Simulation summary

Calculations on KUVO6 [P21/c] with r²SCAN yield a unit cell volume of 573.1 Å³ and a number of formula units Z of 4.